GGA-PBEsol gives Sn2SiGeO8 [Immm] a cell volume V of 248.7 Å³ and a number of formula units Z of 2.

GGA-PBE gives wurtzite CdO [P63mc] a unit cell volume of 68.83 Å³, a number of atoms in the cell of 4 and a volume per atom of 17.21 Å³.

r²SCAN gives Ru3ZrC [Pm-3m] a unit cell volume (Z = 1) of 67.55 Å³ and a volume per atom of 13.51 Å³.

SevenNet-0+D3(BJ) (machine-learned potential) predicts that PbRb2GeO4 [C2] has a cell volume of 337.2 Å³ and a number of formula units Z of 2.

LDA gives AlLiTe2 [P-3m1] a volume of the conventional unit cell (Z = 1) of 91.13 Å³ and a volume per atom of 22.78 Å³.

vdW-DF-cx gives Nb3Br8 [R-3m] a cell volume V (hexagonal axes, Z = 6) of 1663 Å³.

GGA-PBEsol predicts that Li6OTe2 [P-3m1] has a unit-cell volume (9 atoms) of 144.4 Å³.

r2SCAN+D3(BJ) gives 3R-MoSSe a unit cell volume (hexagonal axes, 9 atoms) of 171.3 Å³.

MACE-MPA-0 (machine-learned potential) gives tetragonal BaO2 [I4/mmm] a conventional cell volume of 104.4 Å³ and a number of formula units Z of 2.

GGA-PBEsol gives MgCd4HgSeS5 [Cm] a volume of the conventional unit cell (Z = 2) of 602.4 Å³.

PBEsol+U predicts that AlPrO3 [R-3c] has a conventional cell volume (hexagonal axes, Z = 6) of 319.3 Å³ and a volume per atom of 10.64 Å³.

optB88-vdW gives P2S3 [Pnma] a cell volume of 416.3 Å³ and a number of formula units Z of 4.